First-principles data

At the r²SCAN with HSE06 band edges level, a boron-for-silicon substitution in Al₄SiC₄ in P6₃mc (in the growth that favours it most) (remark: further charges may be stable) shows a defect formation enthalpy with the Fermi energy at midgap of 2.54 eV.